HSE06, as a correction to r2SCAN+rVV10 predicts that a (110)-oriented surface of Te4V (P4/mcc, #124) has a surface ionisation energy by HSE06 of 4.57 eV and a surface electron affinity by HSE06 of 4.34 eV.